Computed values

DFT-r2SCAN run on bismuth cobaltate [#54] finished: unit cell volume (Z = 4) = 276.0 Å³, volume per atom = 13.80 Å³
r2SCAN+rVV10 run on TaSbN2 [#166] finished: unit-cell volume (hexagonal axes, 12 atoms) = 174.8 Å³
r2SCAN+rVV10 run on zinc-blende aluminium arsenide [#216] finished: volume of the unit cell = 181.5 Å³, number of atoms in the cell = 8, volume per atom = 22.69 Å³
DFT-r2SCAN run on InCo2Y2 [#71] finished: unit cell volume = 205.7 Å³, number of formula units Z = 2
DFT-PBE run on HgAu3Pd4 [#229] finished: cell volume (16 atoms) = 271.8 Å³
DFT-PBEsol run on NpRh2Ge2 [I4/mmm] finished: volume of the unit cell (Z = 2) = 170.8 Å³
DFT-r2SCAN run on Zr3Ag5 [P4/mmm] finished: conventional cell volume (Z = 1) = 155.8 Å³
DFT-r2SCAN run on chalcopyrite cadmium tin diarsenide finished: cell volume V = 454.4 Å³, number of formula units Z = 4